Calculated properties

formula	symmetry	theory	result
Hf2Zr4Ni5Ru	I4mm, tetragonal	PBEsol	unit cell volume (Z = 2) 383.4 Å³; volume per atom 15.98 Å³
CaZn2In	Fm-3m	rSCAN	unit cell volume (16 atoms) 324.1 Å³; volume per atom 20.26 Å³
FePdGa3	P3m1, trigonal	r2SCAN	unit cell volume (5 atoms) 77.15 Å³
SrPO3F	P21/c, monoclinic	HSE06	unit cell volume 334.7 Å³; number of atoms in the cell 24